Calculations on HfSnO4 (space group Cmmm) with r2SCAN meta-GGA yield a field gradient Vzz (Hf) of 12.8 ×10²¹ V/m², a field gradient's asymmetry (Hf) of 0.95, a quadrupole coupling size (Hf) of 1042 MHz, a highest NQR line (Hf) of 202 MHz, a field gradient Vzz (Sn) of 5.65 ×10²¹ V/m² and a field gradient's asymmetry (Sn) of 0.86.
Calculations on Hf3CuAu2Zn3 (space group P-62m) with r2SCAN meta-GGA yield a field gradient Vzz (Cu) of 2.74 ×10²¹ V/m² and a field gradient's asymmetry (Cu) of 0.00.
Calculations on Y3Si (space group Pnma) with r2SCAN meta-GGA yield a field gradient Vzz (Si) of -2.21 ×10²¹ V/m² and a field gradient's asymmetry (Si) of 0.44.
Calculations on CaIr4Zn8 (space group I4/mmm) with r2SCAN meta-GGA yield a field gradient Vzz (Ca) of 2.44 ×10²¹ V/m², a field gradient's asymmetry (Ca) of 0.00, a quadrupole coupling size (Ca) of 2.40 MHz and a highest NQR line (Ca) of 0.515 MHz.